{"formula": "FeRhCoSi", "sg": "F-43m, cubic", "case": "-1% uniaxial strain parallel to [001]", "xc": "r2SCAN+rVV10", "calculated energy band gap [eV]": 0.00}
{"formula": "BaSrCaFeO5", "sg": "Imm2, orthorhombic", "xc": "optB86b-vdW+U", "calculated energy band gap [eV]": 0.00}
{"formula": "SrRhCuZn", "sg": "R3m, rhombohedral", "xc": "DFT (r2SCAN)", "calculated energy band gap [eV]": 0.00}
{"formula": "Ce2SbS5Br", "sg": "P21/c, monoclinic", "xc": "hybrid DFT (HSE06)", "calculated energy band gap [eV]": 2.67}
{"formula": "SrPdIrO6", "sg": "P-31c, trigonal", "xc": "hybrid DFT (HSE06)", "calculated energy band gap [eV]": 1.88}
{"formula": "Na2TeI6", "sg": "P-31c", "xc": "r2SCAN+rVV10", "calculated energy band gap [eV]": 2.22}
{"formula": "double perovskite Ca2ScNbO6", "xc": "DFT (r2SCAN)", "calculated energy band gap [eV]": 3.83}
{"formula": "BaTbAgTe3", "sg": "Cmcm, orthorhombic", "xc": "hybrid DFT (HSE06)", "remark": "4f levels left out", "calculated energy band gap [eV]": 1.31}
{"formula": "La3Se4", "sg": "I-43d", "xc": "DFT (r2SCAN)", "calculated energy band gap [eV]": 0.00, "experiment": "band gap 0 eV (Th3P4 type, a metal, no gap)"}
{"formula": "NbPd14Sb", "sg": "P4/mmm, tetragonal", "xc": "DFT (r2SCAN)", "calculated energy band gap [eV]": 0.00}
{"formula": "La2PdCu", "sg": "Amm2", "xc": "DFT (r2SCAN)", "calculated energy band gap [eV]": 0.00}
{"formula": "GaAl2As3", "sg": "Imm2", "case": "at 1 GPa", "xc": "B3PW91", "calculated energy band gap [eV]": 2.49}